Computed values

CaCrF₆ (No. 148); r²SCAN+rVV10; conventional cell volume (hexagonal axes) 320.1 Å³; number of formula units Z 3
Zr₂Se₃S (No. 8); PET-OMat-S+D3(BJ) (machine-learned potential); unit cell volume 285.8 Å³; number of formula units Z 2
CuAg₃Br₄ (No. 215); r²SCAN+D4; unit cell volume (Z = 1) 222.5 Å³; volume per atom 27.81 Å³
Zr₄Zn₂S (No. 12); r²SCAN; cell volume V (Z = 2) 271.7 Å³
PbBiTh₄N₄ (No. 123); GGA-PBEsol; cell volume V 227.6 Å³; number of formula units Z 1; volume per atom 22.76 Å³
CaSn (No. 139); r²SCAN; cell volume 447.4 Å³; number of atoms in the cell 16; volume per atom 27.96 Å³
Cu₄Se (No. 114); GGA-PBEsol; unit-cell volume 139.7 Å³; number of atoms in the cell 10; volume per atom 13.97 Å³
EuAcS₂ (No. 123); r²SCAN+rVV10; volume of the conventional unit cell 106.9 Å³; number of formula units Z 1; volume per atom 26.72 Å³
IrRu (R-3m); r²SCAN; unit-cell volume (hexagonal axes) 83.14 Å³; number of atoms in the cell 6
TiNi₅ (No. 65); SevenNet-l3i5 (machine-learned potential); cell volume 136.6 Å³; number of atoms in the cell 12
BaCuTeF (No. 129); GGA-PBE; conventional cell volume 187.4 Å³; number of formula units Z 2
Ag₂Ga₂Te₃S (No. 5); r²SCAN+rVV10; volume of the unit cell 441.9 Å³; number of formula units Z 2
HfRhNiSn (No. 216); r²SCAN+rVV10; volume of the unit cell 254.6 Å³; number of atoms in the cell 16
Bi₂PtO₆ (No. 149); r²SCAN+rVV10; cell volume V 124.2 Å³; number of formula units Z 1
SrCaO2 (P4/mmm); SCAN+rVV10; unit cell volume (4 atoms) 62.09 Å³; volume per atom 15.52 Å³
ScP2 (P6/mmm); LDA; cell volume V 47.14 Å³; number of formula units Z 1